Simulation summary

| compound | symmetry | functional | result |
|---|---|---|---|
| K3BN2 | No. 167 | r2SCAN+SOC | spin-orbit-induced spin splitting in the valence band 0.00 meV; valence-band spin-splitting strength αv 0.00 eV Å; energy separation of the spin-split conduction bands 0.00 meV; spin-splitting coefficient αCB 0.00 eV Å |
| PbAlBrCl4 | No. 12 | r2SCAN+SOC | spin-orbit-induced spin splitting in the valence band 0.00 meV; valence-band spin-splitting strength αv 0.00 eV Å; energy separation of the spin-split conduction bands 0.00 meV; spin-splitting coefficient αCB 0.00 eV Å |
| Ba2BiSbO6 | No. 225 | r2SCAN+SOC | spin-orbit-induced spin splitting in the valence band 0.00 meV; valence-band spin-splitting strength αv 0.00 eV Å; energy separation of the spin-split conduction bands 0.00 meV; spin-splitting coefficient αCB 0.00 eV Å |
| Rh2S3 | R-3c | r2SCAN+SOC | spin-orbit-induced spin splitting in the valence band 0.00 meV; valence-band spin-splitting strength αv 0.00 eV Å; energy separation of the spin-split conduction bands 0.00 meV; spin-splitting coefficient αCB 0.00 eV Å |
| C11H12F2N4O3 | No. 4 | r2SCAN+SOC | spin-orbit-induced spin splitting in the valence band 0.00 meV; energy separation of the spin-split conduction bands 0.00 meV |
| Na[B(OH)3][B3O3F2(OH)2] | P-1 | r2SCAN+SOC | spin-orbit-induced spin splitting in the valence band 0.00 meV; valence-band spin-splitting strength αv 0.00 eV Å; energy separation of the spin-split conduction bands 0.00 meV; spin-splitting coefficient αCB 0.00 eV Å |
| BaCaBi4O8 | No. 160 | r2SCAN+SOC | spin-orbit-induced spin splitting in the valence band 3 meV; energy separation of the spin-split conduction bands 66 meV; spin-splitting coefficient αCB 0.67 eV Å |
| PbTe5O11 | No. 15 | r2SCAN+SOC | spin-orbit-induced spin splitting in the valence band 0.00 meV; valence-band spin-splitting strength αv 0.00 eV Å; energy separation of the spin-split conduction bands 0.00 meV; spin-splitting coefficient αCB 0.00 eV Å |